Computed values

[r2SCAN] Ti3O in R-3c, #167: lowest optical phonon at the zone centre (negative if imaginary) = 160.9 cm⁻¹
[r2SCAN] Au3AlBi in P-1, #2: nearest neighbours (Au–Al) = 2.52 Å, nearest neighbours (Au–Bi) = 2.89 Å
[r2SCAN] PtSi2 in Pnnm, #58: rms displacement along one axis at 0 K (Pt) = 0.029 Å, rms displacement along one axis at 0 K (Si) = 0.048 Å
[PBEsol] Sr2MgZnN in P4/mmm, #123: lowest optical phonon at the zone centre (negative if imaginary) = 54.01 cm⁻¹
[r²SCAN+rVV10] Ba2CePaSb4 in P2/m: energy above hull = 3 meV/atom, cohesive energy = 4.50 eV/atom, density = 6.40 g/cm³, formation energy with spin-orbit coupling = -1.157 eV/atom
[r²SCAN with HSE06 band edges] monazite-type strontium selenate, Na-for-Sr substitution (NaSr): emission width at 300 K (electron capture at charge 0) = 0.75 eV
[HSE06] MnGeF4 in Pmn2_1, #31: sizes of the largest moments within atomic spheres (Mn) = 4.21 μB
[r2SCAN] BaCuRuF7 in Cc, #9: magnetisation = 0.17 T